Calculated properties

amorphous Ge2Sb2Se5
functional: r2SCAN+rVV10
remark: a learned potential made the glass
harmonic c_V at 500 K: 0.282 J/g·K
harmonic c_V at 600 K: 0.283 J/g·K

rhombohedral ZnTiF6 (R-3), for T = 300 K
functional: r²SCAN
ω at 50% κ_ph accumulation: 65 cm-1
ω at 90% κ_ph accumulation: 264 cm-1

orthorhombic BaThBr6 (Pmma), point defect V(Br), 2f site at (0.25, 0.5, 0.04)
functional: r2SCAN+rVV10 with HSE06 band edges
remark: further charges may be stable
luminescence band width at 300 K for capture of a hole by the defect with charge 0: 0.42 eV

monoclinic Ni3Sn4(001) on a cubic MgSe2(100) substrate
functional: r2SCAN+rVV10
shortest film–substrate distance: 2.31 angstrom
dipole potential step across the interface: -0.50 eV

cubic HfMoFe4 (F-43m)
functional: r²SCAN
interband ε_2 at 0.5 eV: 34
interband ε_2 at 0.75 eV: 45
interband ε_2 at 1 eV: 64
interband ε_2 at 1.25 eV: 49
interband ε_2 at 1.5 eV: 36
interband ε_2 at 2 eV: 29

orthorhombic C4H5NO3 (P212121), pressurized to 2 GPa
functional: r2SCAN+D3(BJ)
calculated direct gap E_g,dir: 4.541 eV

Zr2Si deposited on Si(100)
functional: r2SCAN with HSE06 band edges
φ_Bn: 0.381 eV
φ_Bp: 0.738 eV

monoclinic Li5NbO5 (C2/m), point defect V(O), 4i position, fractional coordinates 0.16, 0, 0.82
functional: r2SCAN with HSE06 band edges
remark: further charges may be stable
luminescence band width at 300 K for capture of a hole by the defect with charge +1: 0.72 eV

monoclinic K4Ag3O6 (C2/m)
functional: r2SCAN shifted to the HSE06 gap
principal refractive index at 589 nm (6° from a): 1.82
index of refraction at 589 nm almost perpendicular to the ab-plane: 2.22
index of refraction for b-polarized light (589 nm): 2.28

monoclinic DyMoO4Cl (C2/m), point defect Mo(Dy), in the growth regime where the defect forms most readily
functional: r2SCAN with HSE06 band edges
midgap formation energy: 1.44 eV

Zn8Ga6Al (R-3)
functional: r²SCAN
bandwidth of hyperbolic dispersion: 0.00 eV
average imaginary part of the interband relative permittivity (800–2500 nm): 109

Sc5Ru6Si (Immm)
functional: r²SCAN
V_zz at the Si nucleus: 0.96 ×10²¹ V/m²
Si quadrupolar asymmetry parameter η_Q: 0.85

orthorhombic HfMo2O (Cmmm)
functional: MACE-MPA-0 (machine-learned potential)
remark: doubtful: it relaxed to a cell whose proportions differ from the given one's by over 8%
lowest zone-center optical phonon frequency (negative if imaginary): -105.8 cm-1

orthorhombic InGa4P3Sb2 (Imm2), -0.8% axial strain in the [001] direction
functional: r²SCAN
cell volume per atom: 24 Å³ per atom

orthorhombic Ba2Sr6Mg (Immm)
functional: r²SCAN
cell volume per atom: 56 Å³ per atom

tetragonal CsK2AsS4 (I-42m)
functional: r2SCAN+rVV10
cell volume per atom: 33 Å³ per atom

hexagonal La3AgSiS7 (P63), point defect H(i)
functional: HSE06
(-1/+1) CTL above the VBM: 1.65 eV
(-1/+1) CTL below the CBM: 1.15 eV

rhombohedral TlTmIn2Cl6 (R-3)
functional: r2SCAN+rVV10
nearest-neighbour bond length d(Tm–Cl): 2.58 angstrom
nearest-neighbour bond length d(In–Cl): 3.11 angstrom
nearest-neighbour bond length d(Tl–Cl): 3.15 angstrom

monoclinic In3S4 (C2/m), spin-orbit: if heavy
functional: r2SCAN with the coupling to phonons
Sommerfeld coefficient γ (r2SCAN, SOC-corrected where applicable): 4.45 mJ/(mol K²)

trigonal Cs2MgVCl6 (P-3m1)
functional: HSE06
calculated band gap: 4.6 eV

fcc Au(111) on a monoclinic BeP2(110) substrate
functional: r2SCAN+rVV10
remark: this method failed a lab check: work of separation
ideal work of separation: 1.49 J m⁻²

cubic RhIn2(111) surface (Fm-3m), 3.6 Å slab
functional: r²SCAN
E_vac − E_F: 4.3 eV

rhombohedral Zr3MnNi8 (R3m)
functional: r²SCAN
E_f: -0.4 eV/atom

monoclinic Ag2MoI4O14 (C2/c)
functional: r²SCAN
hole mass along the b-axis: 3.7 m0
a-axis hole mass m_h,a: 3.9 m0
hole effective mass perpendicular to the ab plane: 20 m0